DFT results

Within DFT (PBEsol), a substitutional Sn impurity at the Si site (Sn_Si) in Ti2SiN (P6_3/mmc) (sublattice concentration 1/8) is found to have an energy of substitution of 0.94 eV.
A substitutional F impurity at the O site (F_O) (2-fold site) in GdSeO3Cl (Pnma) (sublattice concentration 1/12) was studied in DFT (PBEsol), where its energy of substitution equals -0.07 eV.
A substitutional Bi impurity at the Se site (Bi_Se) (next to 1 Sn and 2 Zr) in SnZrS2Se2 (C2/m) (sublattice concentration 1/8) was studied in SOGGA (remark: doubtful: it includes the strain energy of another functional's geometry), where its energy of substitution equals 0.60 eV.
Within r2SCAN meta-GGA, a substitutional In impurity at the Mg site (In_Mg) (3-fold site) in intermetallic Ba6Mg7 (R-3m) (sublattice concentration 1/14) is found to have an energy of substitution of -0.89 eV.
Within PET-MAD-S 1.6 (machine-learned potential), a substitutional Ge impurity at the Al site (Ge_Al) in gamma′-AlPt3 (sublattice concentration 1/8) is found to have an energy of substitution of 1.94 eV.
A substitutional Bi impurity at the Si site (Bi_Si) (site 4 of 5) in Si5C7 (Pmm2) (sublattice concentration 1/20) was studied in MS-PBEl (remark: doubtful: it includes the strain energy of another functional's geometry), where its energy of substitution equals 6.91 eV.
Within DFT (PBEsol), a substitutional F impurity at the O site (F_O) (6-fold site) in LTO CuLa2O4 (sublattice concentration 1/16) is found to have an energy of substitution of -0.54 eV.
A substitutional Ag impurity at the Rh site (Ag_Rh) (9-fold site) in intermetallic Rh2Al5 (P6_3/mmc) (sublattice concentration 1/8) was studied in r2SCAN meta-GGA, where its energy of substitution equals 3.65 eV.
V substituting for Pb (site 1 of 2) in NaIrPb2O6 (R3) (1 in 6) was studied in PET-MAD-S 1.6 (machine-learned potential), where its energy of substitution equals -3.89 eV.
Within r2SCAN meta-GGA, Ti substituting for Nb (site 1 of 2) in Nb3Ni5Sb5 (C2) (1 in 6) is found to have an energy of substitution of -0.38 eV.
Within DFT (PBEsol), a substitutional Fe impurity at the Al site (Fe_Al) (11-fold site) in intermetallic Cu2Al3 (P-3m1) (sublattice concentration 1/18) (remark: doubtful) is found to have an energy of substitution of 0.10 eV.
Within HSE06 hybrid DFT, a substitutional Hf impurity at the Mo site (Hf_Mo) in GaMo2C MAX phase (P6_3/mmc) (sublattice concentration 1/16) (remark: doubtful: it includes the strain energy of another functional's geometry) is found to have an energy of substitution of -1.46 eV.